Within HSE06, IrCo₆Ni₅ in Cmmm (+3% uniaxial strain along [001]) is found to have a calculated energy gap of 0.00 eV. BaLa2ZnS5 in I4/mcm was studied in r2SCAN shifted to the HSE06 gap, where its RI (long-wavelength limit) equals 2.48, its high-frequency dielectric constant ε∞ equals 6.13, its real refractive index (589 nm) equals 2.62, its long-wavelength birefringence equals 0.029, its double refraction for 589 nm light equals 0.042 and its E_onset (direct absorption, α = 1/μm) equals 3.15 eV. a-Ge₅₀S₃₅Te₁₅ was studied in r2SCAN+rVV10 (remark: a learned potential made the glass; this method failed its lab check; its conductivities tend to be low), where its AF thermal conductivity at 100 K equals 0.179 W/m-K, its AF thermal conductivity at 150 K equals 0.196 W/m-K, its AF thermal conductivity at 200 K equals 0.203 W/m-K, its AF thermal conductivity at 250 K equals 0.207 W/m-K, its AF thermal conductivity at 400 K equals 0.211 W/m-K and its AF thermal conductivity at 500 K equals 0.213 W/m-K. Within HSE06, ZnAc₂O₄ in I4/mmm is found to have an E_form of -2.83 eV atom⁻¹. Within r2SCAN+U, ZnMo2O4 in P-1 is found to have a Néel point of 172 K, a mean-field transition temperature TMF of 314 K, a θCW of 200 K, a total magnon bandwidth W_mag of 135 meV, a maximum magnon velocity of 4.5 km/s and a minimum magnon velocity v_min of 3.3 km/s. Zr2MoMg in P4/mmm was studied in PBEsol, where its average volume per atom equals 19.9 A^3/atom. Within HSE06, Mn2AlCr3S8 in R-3m is found to have a calculated minimum direct band gap of 2.49 eV. A nanosheet of TiMnSe₄ in C2/m (2 layers) was studied in PBEsol+DMFT, where its largest lasting magnetic moment of any d shell in the paramagnetic regime equals 3.112 μ_B and its max. d-shell μ_inst equals 3.352 μ_B. Within r2SCAN, Co₈₇B₁₃ amorphous alloy (remark: a learned potential made the glass) is found to have a vibrational specific heat (harmonic, T = 100 K) of 0.230 J g⁻¹ K⁻¹, a vibrational specific heat (harmonic, T = 150 K) of 0.318 J g⁻¹ K⁻¹, a vibrational specific heat (harmonic, T = 200 K) of 0.367 J g⁻¹ K⁻¹, a vibrational specific heat (harmonic, T = 250 K) of 0.397 J g⁻¹ K⁻¹, a vibrational specific heat (harmonic, T = 300 K) of 0.417 J g⁻¹ K⁻¹ and a vibrational specific heat (harmonic, T = 400 K) of 0.439 J g⁻¹ K⁻¹. Sr₂Pd₃Sn₂ in C2/m was studied in r2SCAN, where its Pd–Sn nearest-neighbor distance equals 2.63 angstrom and its Sr–Pd nearest-neighbor distance equals 3.31 angstrom. Within r2SCAN, Ca₃ZnAl₃Si₂ in P6̄2m is found to have an incompressibility of 64 GPa. Within HSE06, BaSrSiS₄ in P2₁/m is found to have a calculated minimum direct band gap of 4.03 eV. NiZrF₆ in R3̄ was studied in HISS, where its max. atomic spin moment ms equals 1.834 μ_B. Within r2SCAN+rVV10 shifted to the HSE06 gap, K₂IF in P4/nmm is found to have a RI (long-wavelength limit) of 1.64, a high-frequency dielectric constant ε∞ of 2.70, a real refractive index (589 nm) of 1.67, a long-wavelength birefringence of 0.014, a double refraction for 589 nm light of 0.017 and a V-number of 33. TaNbPd6 in Pmm2 was studied in r2SCAN, where its nearest-neighbour spacing d(Pd–Pd) equals 2.74 angstrom, its Ta–Pd nearest-neighbor distance equals 2.74 angstrom and its Nb–Pd nearest-neighbor distance equals 2.75 angstrom. Within r2SCAN+rVV10, ScTe3 in P21/m is found to have a reflectance at a wavelength of 450 nm of 37 %, a reflectance at a wavelength of 550 nm of 35 %, a reflectance at a wavelength of 633 nm of 41 % and a reflectance at a wavelength of 650 nm of 41 %. Within r2SCAN, La2AgAl5 in Cmcm is found to have a reflectance at a wavelength of 450 nm of 60 %, a reflectance at a wavelength of 550 nm of 60 %, a reflectance at a wavelength of 633 nm of 62 % and a reflectance at a wavelength of 650 nm of 62 %. ZnGa₂TeS₃ in P1 was studied in r2SCAN (remark: signs depend on the cell's orientation), where its piezoelectric polarisation per unit strain, e11 equals 0.09 C/m², its piezoelectric polarisation per unit strain, e12 equals 0.05 C/m², its piezoelectric polarisation per unit strain, e13 equals 0.04 C/m², its piezoelectric polarisation per unit strain, e14 equals -0.04 C/m², its piezoelectric polarisation per unit strain, e15 equals -0.06 C/m² and its piezoelectric polarisation per unit strain, e16 equals 0.03 C/m². La₃Au₂Zn₉ in Immm was studied in r2SCAN, where its ρλ figure of merit along the worst transport axis equals 25.7 ×10⁻¹⁶ Ω m². Within r2SCAN, CaYAg₂ in P4/mmm is found to have an ε″ (interband, 0.5 eV) of 57, an ε″ (interband, 0.75 eV) of 21, an ε″ (interband, 1 eV) of 8.5, an ε″ (interband, 1.25 eV) of 7.2, an ε″ (interband, 1.5 eV) of 5.2 and an ε″ (interband, 2 eV) of 5.3. K2NpSbTe4 in P2/m was studied in r2SCAN+rVV10, where its calculated energy gap equals 0.87 eV. AgCu6VMo5O24 in P1 was studied in r2SCAN, where its net magnetic moment μ equals 0.00 Bohr magnetons per atom. amorphous Ga17Se83 was studied in r2SCAN+rVV10 (remark: a learned potential made the glass), where its density equals 4.44 g/cm^3. Ca3BiTe in Cmce (at 600 K) was studied in r2SCAN+rVV10, where its frequency at 50% cumulative lattice thermal conductivity for 100 nm grains equals 33 cm-1 and its frequency at 90% cumulative lattice thermal conductivity for 100 nm grains equals 106 cm-1. Mo₆PtAl in P4̄m2 was studied in optB88-vdW, where its mean density of states in a window of roughly ±0.4 eV centred on EF equals 0.767 states/eV per atom. Within r2SCAN+U, NaCeSn₂Br₈ in P2/m is found to have a width of the fully spin-polarized energy window below the VBM of 0.16 eV and a width of the fully spin-polarized energy window above the CBM of 0.72 eV. LaYCo₄P₄ in P4/mmm was studied in r2SCAN+SOC, where its spin magnetization equals 0.26 T. Mo₃N₂ in P6₃/mmc was studied in r2SCAN, where its E_form equals -0.43 eV atom⁻¹. Within DD-RSH-CAM, F vacancy in BaZnF4 in Cmc21 (site 4a at 0 0.47 0.36) is found to have a transition level (+/-) above Ev of 8.31 eV and a transition level (+/-) below Ec of 2.87 eV. Within r2SCAN, Zr2IrAl in P21/m is found to have an elastic shear modulus of 44.3 GPa, a modulus of elasticity in tension of 119 GPa, a Poisson's ratio of 0.35, a density of 8.71 g/cm^3, a bulk modulus of 122 GPa and a Ranganathan–Ostoja-Starzewski anisotropy index of 4.3. Within r2SCAN+rVV10, K₄AgPu₃Se₈ in R3̄m is found to have a potassium 3p occupation number per atom of 6.0, a barycentre of the filled part of the K 3p band referenced to the Fermi energy of -13.83 eV, a silver 4d occupation number per atom of 9.9, a barycentre of the filled part of the Ag 4d band referenced to the Fermi energy of -3.11 eV, a plutonium 6d occupation number per atom of 2.2 and a plutonium 5f occupation number per atom of 5.1. Within PBEsol, SrLaAgZn in Pm is found to have a calculated energy gap of 0.00 eV.